Computed values

NaCl-type gallium mononitride by evGW0 from r2SCAN → least direct gap by evGW0 4.30 eV [measured: GaN (wurtzite, P63mc): band gap 3.39 eV (298 K)]